DFT results

HfMn in P-6m2 was studied in MACE-MPA-0 (machine-learned potential) (remark: not the ground state; doubtful: it relaxed to a cell whose proportions differ from the given one's by over 8%), where its unit cell volume equals 33.01 Å³ and its number of formula units Z equals 1.
the tantalum indium carbide Ta3InC in Cmcm, no. 63 was studied in HSE03, where its unit cell volume equals 320.6 Å³ and its number of atoms in the cell equals 20.